Ta$_2$NiSe$_6$ (space group C2/m) | r²SCAN+rVV10 | unit cell volume (Z = 2): 393.5 Å³ | volume per atom: 21.86 Å³
In3Al2PSb4 (space group Cm) | DFT (PBEsol) | unit cell volume: 601.1 Å³ | number of formula units Z: 2
NaYZr$_2$O$_6$ (space group Fm$\bar{3}$m) | MACE-MPA-0 (machine-learned potential) | unit cell volume (40 atoms): 567.4 Å³
Ti5B2Bi (space group I4/mcm) | DFT (r2SCAN) | unit cell volume (Z = 4): 484.8 Å³
ZrGeSiO$_6$ (space group P2) | MACE-MPA-0 (machine-learned potential) | unit cell volume: 168.0 Å³ | number of atoms in the cell: 9
CaAl$_2$ (space group Imma) | DFT (r2SCAN) | unit cell volume (Z = 4): 271.3 Å³ | volume per atom: 22.61 Å³
Mg2Sn2PAs3 (space group P1) | DFT (r2SCAN) | unit cell volume: 215.3 Å³ | number of formula units Z: 1 | volume per atom: 26.92 Å³
LiNi2FeO4 (space group P4/mmm) | r²SCAN+U | unit cell volume: 70.80 Å³ | number of atoms in the cell: 8
Ag$_2$In (space group P6$_3$/mmc) | DFT (PBE) | unit cell volume: 118.6 Å³ | number of formula units Z: 2
RaN2 (space group C2/c) | PET-MAD-S 1.6 (machine-learned potential) | unit cell volume: 246.1 Å³ | number of formula units Z: 4
delta-TaNO | optB88-vdW | unit cell volume: 160.1 Å³ | number of atoms in the cell: 12
Rb$_6$OI$_2$Cl$_2$ (space group C2/m) | r²SCAN+rVV10 | unit cell volume: 902.2 Å³ | number of formula units Z: 2 | volume per atom: 41.01 Å³
AsSeBr (space group P2$_1$/m) | r²SCAN+D3(BJ) | unit cell volume (Z = 2): 159.8 Å³
zincblende GaAs | GFN1-xTB (tight binding) | unit cell volume (Z = 4): 192.7 Å³ | volume per atom: 24.09 Å³
SrPdIn (space group P$\bar{6}$2m) | DFT (PBEsol) | unit cell volume (Z = 3): 216.2 Å³
AuAlO$_2$ (space group R$\bar{3}$m) | MACE-MPA-0 (machine-learned potential) | unit cell volume (hexagonal axes): 138.4 Å³ | number of atoms in the cell: 12
Sr4Au4As3P (space group Imm2) | hybrid DFT (HSE06) | unit cell volume: 628.9 Å³ | number of atoms in the cell: 24 | volume per atom: 26.20 Å³
LiMg2 (space group P63/mmc) | DFT (PBE) | unit cell volume: 130.0 Å³ | number of atoms in the cell: 6
RbAg$_2$PSe$_3$S (space group Cm) | r²SCAN+rVV10 | unit cell volume: 399.7 Å³ | number of formula units Z: 2
WReB (space group C2/m) | DFT (r2SCAN) | unit cell volume (12 atoms): 143.6 Å³ | volume per atom: 11.97 Å³
AlGa$_5$N$_6$ (space group R3) | GFN1-xTB (tight binding) | unit cell volume (hexagonal axes): 462.5 Å³ | number of formula units Z: 3
In$_3$Te$_2$SeS (space group P$\bar{1}$) | DFT (r2SCAN) | unit cell volume: 387.4 Å³ | number of formula units Z: 2
IrCo3 (space group Pm-3m) | DFT (r2SCAN) (remark: doubtful) | unit cell volume: 48.26 Å³ | number of formula units Z: 1
TlIn$_4$Cl$_2$Br$_3$ (space group C2/m) | optB88-vdW | unit cell volume (20 atoms): 708.4 Å³ | volume per atom: 35.42 Å³